| Crystal | Symmetry | Case | Functional | Result |
|---|---|---|---|---|
| KCoF4 | Cmcm | - | r2SCAN linear response | magnon speed by linear response 29.9 km/s; mean-field Néel temperature by linear response 487 K |
| BiMnRuO6 | P312, No. 149 | transition: Néel | r2SCAN linear response | magnon speed by linear response 15.2 km/s |